Computed values

Formula, Functional, Interfacial energy [J m-2]
Pd2Si/AlGaSb2(001) interface, r²SCAN, 0.51
ZrNi2Ga/3C-SiC(110) interface, r²SCAN, 1.72
Zr5Te4/6H-SiC(0001) interface, r²SCAN, 1.76
YZn/6H-SiC(000-1) interface, r²SCAN, 1.52
"W5Si3/Si(111) interface, with segregated Ir", r²SCAN, 0.84
ScCu2Ga/InP(100) interface, r²SCAN, -0.14
"Ru2Si on Si(110), with segregated Ir", r²SCAN, -0.61
PdAs2/α-Ga2O3(0001) interface, r²SCAN, 1.90
RhGa/Si(111) interface, r²SCAN, 0.40
La/Ga2AsSb(110) interface, r²SCAN, -3.14
"Ni3Si on Si(110), with segregated Sc", r²SCAN, 0.04
Y2C/AlGaN2(000-1) interface, r²SCAN, -0.11